Calculated properties

DFT (r2SCAN) predicts that SrPdGa [#57] has an interband ε2 (3 eV) of 6.3 and an interband ε2 (5 eV) of 5.4. r2SCAN+rVV10 predicts that Zr<sub>2</sub>AsTe<sub>2</sub> [#166] has an interband ε2 (3 eV) of 15 and an interband ε2 (5 eV) of 7.4.